Computed values

## orthorhombic CaCrF5 [Immm, orthorhombic]
HSE06 hybrid DFT results
calculated lowest direct bandgap: 5.30 eV

## orthorhombic Sn3GeO8 [Immm, orthorhombic]
rev-vdW-DF2 results
crystallographic density Dx: 6.61 g/cm³
energy above the convex hull of competing phases: 31 meV/atom

## rhombohedral Mg3IrO6 [R-3, rhombohedral], temp. 300 K
r2SCAN meta-GGA results
lattice thermal conductivity (κl) along [100]: 5.6 W m-1 K-1
b-direction phonon thermal conductivity kph: 5.6 W m-1 K-1
lattice thermal conductivity κl in the c direction: 5.1 W m-1 K-1

## tetragonal Mg2ZrRh4Ge [P4/mmm, tetragonal]
r2SCAN meta-GGA results
Vzz at the Ge nucleus: -0.01 ×10²¹ V/m²

## BaCu3O4 [Cmmm], +4.5% uniaxial strain along [001]
PBEsol+DMFT results
largest paramagnetic-state d-shell local moment at long times: 0.458 μ_B
instantaneous d-shell moment (maximum over sites): 0.911 μ_B
m*/m_band: 3.223

## MoNi3 [P63/mmc]
EAM (force field) results
lowest optical-branch frequency at the BZ center (negative for an imaginary mode): -91.00 cm^-1

## tetragonal ThTiO4 [I41/a, tetragonal]
HSE06 hybrid DFT results
calculated lowest direct bandgap: 5.62 eV
calculated Eg (with SOC): 5.47 eV
crystallographic density Dx: 7.33 g/cm³
energy above the convex hull of competing phases: 23 meV/atom

## hexagonal Cs3Rh2F9 [P63/mmc, hexagonal]
r2SCAN meta-GGA results
E_f: -2.4 eV atom⁻¹

## Y3RuGa3Sn2 [P-62m]
r2SCAN meta-GGA results
average QTAIM atomic volume of Y: 16.6 Å3
average QTAIM atomic volume of Ru: 23.1 Å3
average QTAIM atomic volume of Ga: 19.5 Å3
average QTAIM atomic volume of Sn: 33.1 Å3

## CaVMnP2 [I-4m2]
MACE-MPA-0 (machine-learned potential) results
remark: doubtful: it relaxed to a cell whose proportions differ from the given one's by over 8%; without LO-TO splitting
ω_max(Γ): 316 cm^-1

## C18H14N2O [C2/c]
r²SCAN+rVV10 results
energy above the ground-state hull: 234 meV/atom
cohesion energy: 5.25 eV atom⁻¹
crystallographic density Dx: 1.38 g/cm³

## TiO2 (112) (I41/amd) covered by Mg2Si (111)
r²SCAN+rVV10 with HSE06 band edges results
valence band offset (film relative to the substrate): 3.45 eV
conduction band offset (film relative to the substrate): 0.39 eV

## rhombohedral Ba3Sc4O9 [R-3m, rhombohedral], O vacancy defect (VO), 18h site at (0.16, 0.84, 0.78)
r²SCAN with HSE06 band edges results
remark: further charges may be stable
number of unpaired electrons in the +2 charge state: 0.00
number of unpaired electrons in the +1 charge state: 1
number of unpaired electrons in the 0 charge state: 0.00

## orthorhombic MgCd5Se6 [C222, orthorhombic]
HSE06 hybrid DFT results
volume per atom: 29 Å^3/atom

## orthorhombic EuFe2AsN [Cmcm, orthorhombic]
HSE06 hybrid DFT results
calculated bandgap energy: 0.0 eV

## orthorhombic Ta4Ga2C [Pbam, orthorhombic]
r2SCAN meta-GGA results
occupation n_5d per Ta atom: 3.9
Ta 5d-band center vs. EF (occupied states): -2.43 eV
occupation n_4s per Ga atom: 1.1
Ga 4s-band center vs. EF (occupied states): -6.75 eV
occupation n_4p per Ga atom: 2.3
Ga 4p-band center vs. EF (occupied states): -2.95 eV